Crystal; Space group; Method; Result
Rh₂Ni₃La; Cmmm; r2SCAN; "cell volume 183.0 Å³; number of formula units Z 2"
TiInN₂; P3; r2SCAN; "cell volume V 1025 Å³; number of atoms in the cell 80"
Hf2PbAs3; P-4m2; PBEsol; unit cell volume (Z = 1) 121.9 Å³
FeMn₂B₄; Pmmm; r2SCAN; volume of the unit cell (14 atoms) 112.1 Å³
Cd₃Nb; Pm3̄m; PBEsol; unit cell volume (4 atoms) 75.74 Å³
RuGaKO₄; C2; PBE; "unit cell volume (14 atoms) 242.2 Å³; volume per atom 17.30 Å³"
GaIn₂Sb₂As; Imm2; r2SCAN; conventional cell volume (Z = 2) 366.4 Å³
ZnS (zinc sulfide); C222; PET-MAD-S 1.6+D3(BJ) (machine-learned potential); cell volume (Z = 6) 209.2 Å³